DFT results

r2SCAN+rVV10 gives BaPd2Bi2 in P21/m a DOS at E_F of 0.48 per eV per atom.
r2SCAN+U predicts that Cu2CoO3 in No. 59 has a separation of the two highest valence bands in the VBM spin channel of 0.02 eV.
r2SCAN+rVV10 gives rhombohedral KNdS2(10-14) grown on cubic BaSnO3(110) a separation work of 0.842 J/m2, a closest atomic contact across the interface of 2.37 angstrom and an interface dipole Δ of -0.0571 eV.
r2SCAN predicts that SrO in No. 194 has a stiffness coefficient c11 of 156 GPa, a stiffness coefficient c12 of 68.1 GPa, a stiffness coefficient c13 of 32.3 GPa, a stiffness coefficient c33 of 239 GPa and a stiffness coefficient c44 of 38.1 GPa.